BeOsSi (space group I4mm) | TM | volume of the unit cell (6 atoms): 67.07 Å³
BIr6ScTi (space group F-43m) | MACE-MPA-0 (machine-learned potential) | volume of the unit cell (36 atoms): 512.2 Å³
B4Mn (space group P2_1/c) | GGA-PBE | volume of the unit cell: 144.4 Å³ | number of formula units Z: 4
AgO6RbTa2 (space group Fm-3m) | r²SCAN | volume of the unit cell: 510.0 Å³ | number of formula units Z: 4 | volume per atom: 12.75 Å³
Li2Hg3 (space group P4/mbm) | GGA-PBEsol | volume of the unit cell (Z = 2): 189.0 Å³
PbCu2CdTe3S (space group Cm) | r²SCAN+rVV10 | volume of the unit cell (16 atoms): 450.1 Å³
Li5Mg (space group P-6m2) | GGA-PBEsol | volume of the unit cell (Z = 1): 123.7 Å³ | volume per atom: 20.61 Å³
rock salt SZn | r²SCAN | volume of the unit cell: 129.7 Å³ | number of atoms in the cell: 8
β-NbPt3 | PET-OMat (a learned potential that was trained on PBE), at its own relaxed structure and not DFT's | volume of the unit cell: 255.4 Å³ | number of formula units Z: 4 | volume per atom: 15.96 Å³
ordered K0.8Na0.2Cl (space group R-3m) | r²SCAN+rVV10 | volume of the unit cell (hexagonal axes): 853.2 Å³ | number of atoms in the cell: 30 | volume per atom: 28.44 Å³
GeSr2Zn3 (space group R-3m) | GGA-PBEsol | volume of the unit cell (hexagonal axes, Z = 3): 382.7 Å³
L12 CoPt3 | revPBE | volume of the unit cell (4 atoms): 59.52 Å³ | volume per atom: 14.88 Å³
CsSnBrCl2 (space group P4/mmm) | PET-OMAD-S (machine-learned potential) | volume of the unit cell: 174.8 Å³ | number of formula units Z: 1
CdIn3Sb4 (space group P-43m) | r²SCAN+rVV10 | volume of the unit cell (Z = 1): 275.0 Å³
Cs4HgSb2 (space group R-3m) | r²SCAN+rVV10 | volume of the unit cell (hexagonal axes, Z = 3): 1122 Å³ | volume per atom: 53.45 Å³
Ag4O4W (space group I4/mmm) | PET-OMat-S (machine-learned potential) | volume of the unit cell: 264.8 Å³ | number of formula units Z: 2
LaLuPS (space group R3m) | r²SCAN | volume of the unit cell (hexagonal axes): 280.1 Å³ | number of formula units Z: 3
LiO2Sc (space group P4_12_12) | MACE-MPA-0 (machine-learned potential) | volume of the unit cell (16 atoms): 213.1 Å³ | volume per atom: 13.32 Å³
Hf4IrAg (space group P4/mmm) | r²SCAN | volume of the unit cell (6 atoms): 117.9 Å³
AsLu2Te (space group R-3m) | GGA-PBEsol | volume of the unit cell (hexagonal axes, Z = 3): 290.8 Å³ | volume per atom: 24.23 Å³
In2N4ScY (space group C2/m) | LDA | volume of the unit cell: 199.0 Å³ | number of atoms in the cell: 16
CGa2 (space group C2) | r²SCAN+rVV10 | volume of the unit cell (144 atoms): 2231 Å³
Mg3Co2Al7 (space group C2/c) | r²SCAN | volume of the unit cell: 803.0 Å³ | number of formula units Z: 4
Se4SnZn2 (space group I-4) | GGA-PBEsol | volume of the unit cell (14 atoms): 347.1 Å³
sudburyite (PdSb) (space group P6_3/mmc) | r²SCAN+rVV10 | volume of the unit cell: 81.40 Å³ | number of atoms in the cell: 4
N4SiZn4 (space group P4_2/nmc) | r²SCAN | volume of the unit cell (Z = 2): 183.4 Å³
GePb4S2Se3 (space group R-3m) | HSE | volume of the unit cell (hexagonal axes, 30 atoms): 802.6 Å³
Ca2PbI6 (space group C2/m) | LDA | volume of the unit cell: 688.9 Å³ | number of atoms in the cell: 18 | volume per atom: 38.27 Å³
S3Se2Sn2Zn3 (space group R3m) | GGA-PBEsol | volume of the unit cell (hexagonal axes, Z = 3): 740.6 Å³
CuKS (space group Cmcm) | GGA-PBEsol | volume of the unit cell: 251.7 Å³ | number of atoms in the cell: 12
Ta2BSe2 (space group P63/mmc) | r²SCAN+D4 | volume of the unit cell: 187.3 Å³ | number of atoms in the cell: 10
Al5Ge4InRh2Y6 (space group Amm2) | r²SCAN | volume of the unit cell: 720.5 Å³ | number of formula units Z: 2